Calculated properties

r2SCAN run on RuN2 (110) (Pnnm, orthorhombic), terminated by N over 2 Ru finished: work function Φ = 4.8 eV
r2SCAN run on Mn4Co (20-25) (R-3m, rhombohedral) finished: work function Φ = 3.6 eV
r2SCAN run on Li2MgIr (111) (P-43m, cubic), terminated by Li over Li3Mg finished: work function Φ = 3.1 eV
r2SCAN run on Ti2ZnC (0001) (P63/mmc, hexagonal), terminated by Zn over Ti finished: work function Φ = 4.3 eV
r2SCAN run on CeRu2Si2 (I4/mmm), (101) surface, ending in half a plane of Ce over Ru finished: work function Φ = 3.0 eV
PBEsol run on Ca3Pd2Ga2 (111) (Pbcm, orthorhombic) finished: work function Φ = 2.9 eV
r2SCAN run on Cu2MgO4 (211) (I41/a, tetragonal), terminated by Cu over O finished: work function Φ = 5.9 eV
r2SCAN run on Y5Pt3 (10-11) (P63/mcm, hexagonal), terminated by half a plane of Y over Pt finished: work function Φ = 3.1 eV
r2SCAN run on LaZn2GaAl (011) (Imm2, orthorhombic), terminated by Zn over Zn and Ga finished: work function Φ = 4.2 eV